Calculated properties

With DFT (r2SCAN), we obtain for Pd3Te2 (R32) a maximum phonon energy of 25 meV.
Calculations on tetragonal MgAg2GeTe4 (#121) (temperature: 900, bands: hse06, carriers: holes, doping: 19) with derived from AMSET without the carriers' screening of phonons (r2SCAN's bands fitted to HSE06's, with spin-orbit coupling), and from the phonons' Boltzmann equation (r2SCAN) yield a dimensionless figure of merit at 900 K, optimized over hole concentration, with the phonon thermal conductivity scaled from 300 K of 2.10.
Calculations on the a-Ta0.7Sr0.3O2.05–Ge interface with r2SCAN with hybrid band edges (remark: a learned potential made the glass; this method failed its lab check) yield a conduction-band offset (Ta0.7Sr0.3O2.05 minus Ge) of 2.226 eV and a valence-band offset (Ge minus Ta0.7Sr0.3O2.05) of 3.285 eV.
With DFT (r2SCAN), we obtain for orthorhombic ordered Ba0.5Sr0.5PdAl2 (#38) a shear modulus of elasticity of 31.2 GPa, a Young's modulus E of 78.9 GPa, a Poisson ratio (ν) of 0.26, a density of 4.79 g/cm^3, a modulus of hydrostatic compression of 53.1 GPa and a universal anisotropic index of 0.80.
With DFT (r2SCAN), we obtain for LaY5Au4 (P4/mmm) a per-atom electron population of the occupied La(5d) states of 2.5, a La 5d-band center vs. EF (occupied states) of -0.83 eV, a per-atom electron population of the occupied La(4f) states of 0.1, a La 4f-band center vs. EF (occupied states) of -0.46 eV, a per-atom electron population of the occupied Y(4d) states of 2.1 and an Y 4d-band center vs. EF (occupied states) of -2.28 eV.
Calculations on orthorhombic IrFe3Hf4 (#47) with DFT (r2SCAN) yield a resistivity × MFP, worst axis of 22.0 ×10⁻¹⁶ Ω m².
Calculations on Sc3Te2S2 (C2/m) with DFT (r2SCAN) yield an atomic volume of 24 Å³/atom.
Calculations on rhombohedral Cs3SbF6 (#146) (on the lattice of Rb3SbF6) with hybrid DFT (HSE06) yield a calculated minimum direct band gap of 6.002 eV.
With DFT (r2SCAN), we obtain for monoclinic AuPtCaSb2 (#11) a ΔEf of -0.7 eV/atom.
Calculations on tetragonal ordered Ba0.5Sr1.5Zn (#99) with HISS yield a near-Fermi-level density of states (DOS, window half-width ≈ 0.2 eV) of 0.820 states/eV per atom.
With hybrid DFT (HSE06), we obtain for the O vacancy neighboring a substitutional Mg impurity at the Al site in rhombohedral AlLaO3 (#167) (remark: a level of Mg_Al–v_O may be missing) a M_tot (q = +2) of 1 Bohr magnetons, a M_tot (q = +1) of 0 Bohr magnetons, a M_tot (q = 0) of 1 Bohr magnetons and a M_tot (q = -1) of 0 Bohr magnetons.
With MACE-MPA-0 (machine-learned potential), we obtain for monoclinic ScLu3Ge4 (#8) (+2% biaxial strain in the (010) plane) an atomic volume of 22 Å³/atom.
Calculations on trigonal Fe2AgI6Cl2 (#147) with r2SCAN+U+rVV10 yield an Ag-site Vzz of -0.70 ×10²¹ V/m², a (Vxx − Vyy)/Vzz at the Ag site of 0.00, a Fe-site Vzz of -3.89 ×10²¹ V/m², a (Vxx − Vyy)/Vzz at the Fe site of 0.00, an I-site Vzz of -37.2 ×10²¹ V/m² and a (Vxx − Vyy)/Vzz at the I site of 0.87.
With r2SCAN+rVV10 with HSE06 band edges, we obtain for the Sn vacancy in alpha-SnSe (in the growth that favours it most) a charge-state +2 formation energy (EF at the VB maximum) of 1.70 eV, a charge-state 0 formation energy (EF at the VB maximum) of 1.56 eV, a charge-state -1 formation energy (EF at the VB maximum) of 1.57 eV and a charge-state -2 formation energy (EF at the VB maximum) of 1.59 eV.
Calculations on the (110) face of cubic InZnNiTi (#216) (4.4 Å film) with DFT (r2SCAN) yield a near-Fermi-level density of states (DOS, window half-width ≈ 0.2 eV) of 0.976 states/eV per atom.
With DFT (LDA), we obtain for rhombohedral CdPdInBa (#160) a min. optical phonon freq. at Γ (imag. as negative) of 66.38 1/cm.
Calculations on tetragonal Ta2SrO6 (#123) with hybrid DFT (HSE06) yield a calculated direct band gap of 4.24 eV, a calculated band-gap energy (incl. SOC) of 3.59 eV and a calculated minimum direct band gap with spin-orbit coupling of 4.12 eV. In experiments on Ta2SrO6 (orthorhombic, Pnma), the band gap is 4.4 eV.
Calculations on tetragonal Pd4Nb5Si4 (#87) with DFT (r2SCAN) yield an interband contribution to ε2 at 0.5 eV of 76, an interband contribution to ε2 at 0.75 eV of 53, an interband contribution to ε2 at 1 eV of 41, an interband contribution to ε2 at 1.25 eV of 32, an interband contribution to ε2 at 1.5 eV of 27 and an interband contribution to ε2 at 2 eV of 21.
With hybrid DFT (HSE06), we obtain for Si on Se's site in Ba2SiSe4 (P21/m) (site 2e at 0.59 0.25 0.36) a transition level ε(-/2-) measured from the VBM of 2.56 eV and a transition level ε(-/2-) measured down from the CBM of 0.69 eV.
Calculations on rhombohedral Sc2Zn2MgO6 (#160) (on the lattice of MgZn2In2O6) with DFT (r2SCAN) yield a nearest-neighbor distance averaged over all atoms of 2.008 Å and a Sc-site bond distance averaged over the first neighbor shell of 2.128 Å.
Calculations on tetragonal Au4AgCuPd2 (#123) with DFT (r2SCAN) yield a Cu-site Vzz of 0.64 ×10²¹ V/m², a (Vxx − Vyy)/Vzz at the Cu site of 0.01, a Cu NQCC (absolute value) of 3.41 MHz, a highest nuclear quadrupole resonance frequency of copper of 1.70 MHz, an Ag-site Vzz of 0.77 ×10²¹ V/m² and a (Vxx − Vyy)/Vzz at the Ag site of 0.06.
With optB88-vdW, we obtain for the neutral Se vacancy in trigonal Pt3Nb2S8Se2 (#164) (45-atom cell) (remark: doubtful: the cells may differ in a second way, such as a distortion that only some of them made, so their differences needn't come from the stated change) a near-Fermi-level density of states (DOS, window half-width ≈ 0.4 eV) of 0.351 states/eV per atom.
With hybrid DFT (HSE06), we obtain for Cs2LiBiI6 (Fm-3m) a density of 4.640 g/cm^3, a nearest-neighbor distance averaged over all atoms of 3.261 Å, an a-axis lattice constant of 12.12 Å and an average distance from the Bi site to its 6 nearest neighbors of 3.061 Å.
Calculations on Ni3Ir (C2/m) with DFT (r2SCAN) yield a volume-normalized absorption cross section of a small nanosphere in water (400–700 nm) of 10 μm²/μm³ and a volume-normalized absorption cross section of a small nanosphere in water (700–1350 nm) of 2.7 μm²/μm³.